| Compound | Space group | Theory | Cell volume per atom [Å³ per atom] |
|---|---|---|---|
| RbCu4S3 | P4/mmm, #123 | DFT-PBEsol | 17.3 |